InPSe2S2 (C2, monoclinic) by r2SCAN+rVV10 shifted to the HSE06 gap => zero-frequency electronic refractive index 2.48, optical dielectric constant 6.15, index of refraction at 589 nm 2.65, optical birefringence (λ → ∞) 0.099, birefringence at 589 nm 0.092, reciprocal dispersive power 11
Li8N2Te (I41md), Te vacancy by r2SCAN with HSE06 band edges => zero-phonon transition energy for electron capture by the q = +1 defect 1.76 eV, reorganisation energy λ for electron capture by a centre of charge +1 0.42 eV, ⟨ħω⟩ (e⁻ capture, initial q = +1) 57 meV, HR factor S, lower limit (e⁻ capture, charge state +1) 7.4, classical barrier height E$_b$ for radiationless electron capture at defect charge +1 1.08 eV, E$_{em}$ (radiative e⁻ capture, initial charge +1) 1.34 eV
AgGaS$_2$ (silver gallium sulfide) (P3m1), using the AgAlS$_2$ cell parameters by DFT-r2SCAN => theoretical direct gap E$_g$,dir 1.554 eV [expt.: unstrained AgGaS2 (I-42d): band gap 2.67 eV]
Ta$_3$Nb$_4$W$_2$ intermetallic (C2/m) by DFT-r2SCAN => shear modulus μ 52.1 GPa, Young's modulus E 144 GPa, transverse contraction ratio 0.39, mass density 13.6 g/cm³, bulk modulus (K) 209 GPa, elastic anisotropy index Aᵁ 0.37
ZrTiO4 (I41/a) by DFT-r2SCAN => conduction-band effective mass 2.70 m₀
LaTaAs (P4/nmm) by DFT-HSE06 => frequency of the lowest Γ-point optical mode (negative values denote imaginary frequencies) 93.29 cm-1
Er$_2$Ni$_2$Pb intermetallic (Cmmm) by DFT-r2SCAN => reflectivity at 450 nm 53 %, reflectivity at 550 nm 49 %, reflectivity at 633 nm 54 %, reflectivity at 650 nm 55 %
VNiPt intermetallic (Imm2) by DFT-r2SCAN => mean atoms-in-molecules (AIM) charge on V 1.18 e, mean atoms-in-molecules (AIM) charge on Ni -0.18 e, mean atoms-in-molecules (AIM) charge on Pt -1.00 e
Rb5CoO2Se (P4/mmm) by r2SCAN+rVV10 shifted to the HSE06 gap => zero-frequency electronic refractive index 1.82, optical dielectric constant 3.31, index of refraction at 589 nm 2.03, optical birefringence (λ → ∞) 0.079, birefringence at 589 nm 0.311, absorption threshold for vertical transitions at α = 1 μm⁻¹ 2.17 eV
La2Pd6P3 (P-62m) by DFT-r2SCAN => electronic density of states at the Fermi level N(E$_F$) 0.37 per eV per atom
Tl$_2$TiBr$_5$Cl (I4mm) by r2SCAN+rVV10 => formation energy -1.3 eV/atom
HgTi$_2$I$_6$ (mercury titanium iodide) (C2/m) by DFT-HSE06 => highest Ti on-site moment magnitude within atom-centered spheres 0.94 μB
WC-type ZrS (P-6m2) by DFT-r2SCAN => NN Zr–S separation 2.64 Å
Sc$_3$Co$_2$Si$_4$ (scandium cobalt silicide) (C2/m) by DFT-r2SCAN => imaginary part of the interband dielectric function at 0.5 eV 53, imaginary part of the interband dielectric function at 0.75 eV 37, imaginary part of the interband dielectric function at 1 eV 29, imaginary part of the interband dielectric function at 1.25 eV 24, imaginary part of the interband dielectric function at 1.5 eV 21, imaginary part of the interband dielectric function at 2 eV 18
CsGe2KPd (P-6m2, hexagonal), +2% (10-10) biaxial strain by SOGGA => V/N 42 Å³/atom
Cu$_2$GaBS$_4$ (I-4), S-on-Ga antisite (S$_{\mathrm{Ga}}$), at the chemical potential limit most favorable to the defect by r2SCAN with HSE06 band edges (remark: further charges may be stable) => charge-state 0 formation energy (E$_F$ at the VB maximum) 2.85 eV, charge-state -1 formation energy (E$_F$ at the VB maximum) 3.99 eV, charge-state -2 formation energy (E$_F$ at the VB maximum) 5.72 eV, charge-state -3 formation energy (E$_F$ at the VB maximum) 7.98 eV
ferroelectric LiTaO$_3$, vacancy on the Li sublattice (V$_{\mathrm{Li}}$), at the chemical potential limit most favorable to the defect by r2SCAN with HSE06 band edges (remark: further charges may be stable) => charge-state 0 formation energy (E$_F$ at the VB maximum) 2.11 eV, charge-state -1 formation energy (E$_F$ at the VB maximum) 3.07 eV
Ru5Ga (Cmmm) by DFT-r2SCAN => frequency of the lowest Γ-point optical mode (negative values denote imaginary frequencies) 58.42 cm-1
Mg$_2$InAsN$_4$ (Pmn2$_1$) by DFT-r2SCAN => net spin moment 0.0 μB/atom
TiTa$_8$Nb$_2$ intermetallic (C2/m) by DFT-r2SCAN => maximum ρλ over the transport axes 10.4 ×10⁻¹⁶ Ω m²
Nd$_2$O$_2$Se (P-3m1) by DFT-r2SCAN (remark: 4f levels left out) => first-order pressure coefficient of the electronic gap 15.6 meV/GPa, theoretical volume deformation potential of the band gap a$_V$ -1.69 eV, theoretical volume deformation potential of the minimum direct band gap -3.26 eV, bulk modulus (K) 108 GPa
Os3Sr on amorphous HfO2 by DFT-r2SCAN (remark: a learned potential made the glass) => metal work function after separation from the dielectric 2.58 eV, W$_{sep}$ (unrelaxed) 2.17 J m-2
Zr$_3$CoAl$_3$Si$_2$ (zirconium cobalt aluminum silicide) (P-62m) by DFT-r2SCAN => volume magnetization μ$_{0M}$ 0.12 T, degree of spin polarisation at the Fermi energy -1 %
Cd$_4$As$_2$Br$_3$ (Pa-3), structure from r2SCAN with the rVV10 vdW correction by G0W0@r2SCAN => theoretical energy gap 2.1 eV